intermetallic WFe₂ in P6₃/mmc, no. 194 by r2SCAN meta-GGA -> ε at σ_max in tension 32 %, ideal tensile strength along the c axis 39.7 GPa
BaMgSi in P4/nmm by r2SCAN meta-GGA -> ε at σ_max in tension 12 %, ideal tensile strength along the c axis 2.09 GPa